Simulation summary

We ran DFT-r2SCAN on cubic Co8N (Fm-3m) and found that its absorptive part ε_2 of the complex permittivity for 633 nm light is 25. We ran DFT-r2SCAN on monoclinic Ta4NbSn (C2/m) and found that its real part of the dielectric function at 633 nm is 2.8 and its absorptive part ε_2 of the complex permittivity for 633 nm light is 24. We ran DFT-r2SCAN on monoclinic MoAs4 (C2/c) and found that its real part of the dielectric function at 633 nm is 16 and its absorptive part ε_2 of the complex permittivity for 633 nm light is 13. When monoclinic AgCoSe2 (P2_1/m) is calculated with DFT-r2SCAN, the real part of the dielectric function at 633 nm is 12 and the absorptive part ε_2 of the complex permittivity for 633 nm light is 15. We ran DFT-r2SCAN on tetragonal Tb9Sb5O5 (P4/n) and found that its real part of the dielectric function at 633 nm is 11 and its absorptive part ε_2 of the complex permittivity for 633 nm light is 4.6. When LaYNi2Ge2 (P-3m1) is calculated with DFT-r2SCAN, the real part of the dielectric function at 633 nm is -6.2 and the absorptive part ε_2 of the complex permittivity for 633 nm light is 9.9. When rhombohedral La2Al3Ge (R-3m) is calculated with DFT-r2SCAN, the real part of the dielectric function at 633 nm is -1.6 and the absorptive part ε_2 of the complex permittivity for 633 nm light is 25. We ran r2SCAN+rVV10 on tetragonal Ga2BiAs (P-4m2) and found that its real part of the dielectric function at 633 nm is 12 and its absorptive part ε_2 of the complex permittivity for 633 nm light is 12. We ran DFT-r2SCAN on tetragonal La2MgPd4Sn3 (P-4m2) and found that its real part of the dielectric function at 633 nm is -2.4 and its absorptive part ε_2 of the complex permittivity for 633 nm light is 13. When tetragonal Mg4In3 (I4/mmm) is calculated with DFT-r2SCAN, the real part of the dielectric function at 633 nm is -35 and the absorptive part ε_2 of the complex permittivity for 633 nm light is 20. When rhombohedral YNiPd2Ga4 (R-3m) is calculated with DFT-r2SCAN, the real part of the dielectric function at 633 nm is -2.4 and the absorptive part ε_2 of the complex permittivity for 633 nm light is 14. When orthorhombic Mg2RhBi5 (Cmcm) is calculated with r2SCAN+rVV10, the real part of the dielectric function at 633 nm is -6.0 and the absorptive part ε_2 of the complex permittivity for 633 nm light is 27.